Calculated properties

| Formula | Symmetry | Case | Method | Remark | Effective mass of electrons [m0] |
|---|---|---|---|---|---|
| tetragonal CaSeO4 | I41/amd | - | r2SCAN+rVV10 | - | 0.54 |
| AgFeCr2O8 | P-3m1 | - | r2SCAN+U | - | 1.80 |
| monoclinic ordered Al1.5Ga0.5Se3 | Cm | +3% (001) biaxial strain | PBEsol | doubtful | 0.42 |
| rhombohedral Li4CaBi2 | R-3m | - | r2SCAN | - | 0.37 |
| half-Heusler TiPdSn | - | - | r2SCAN | - | 1.00 |
| rhombohedral PrH2Br | R-3m | - | r2SCAN+rVV10 | - | 0.86 |
| trigonal ordered LiNbSe1.5S0.5 | P3m1 | - | LDA | - | 0.49 |
| Cu3O3F | P-1 | - | r2SCAN | - | 1.90 |
| monoclinic BaIrCl6 | C2/c | - | r2SCAN+rVV10 | - | 28.00 |
| Ag2VO2(AsO4) | P-1 | - | r2SCAN | - | 2.80 |
| tetragonal Ga2GeTe4 | I-4 | - | r2SCAN+rVV10 | - | 0.43 |
| cubic Cs3SbSe3 | P213 | - | r2SCAN+rVV10 | - | 8.90 |